Computed values

Q: What does PBEsol+DMFT give for RuInTlH6 (P312)?
A: The largest lasting magnetic moment of any d shell in the paramagnetic regime is 0.027 Bohr magnetons and the max. instantaneous d moment is 1.328 Bohr magnetons.

Q: What does PBEsol+DMFT give for Co3PtN (P-4m2) (remark: not the ground state)?
A: The largest lasting magnetic moment of any d shell in the paramagnetic regime is 0.790 Bohr magnetons, the max. instantaneous d moment is 1.612 Bohr magnetons and the quasi-particle mass in units of the bare band mass is 2.227.

Q: What does PBEsol+DMFT give for Rh2Co (C2/m) (-1.5% uniaxial strain along [010])?
A: The largest lasting magnetic moment of any d shell in the paramagnetic regime is 0.926 Bohr magnetons, the max. instantaneous d moment is 1.720 Bohr magnetons and the quasi-particle mass in units of the bare band mass is 1.840.

Task: estimate the PBEsol+DMFT result for IrCrHf2 (P4/mmm).
Answer: largest lasting magnetic moment of any d shell in the paramagnetic regime 0.954 Bohr magnetons, max. instantaneous d moment 2.178 Bohr magnetons and quasi-particle mass in units of the bare band mass 1.643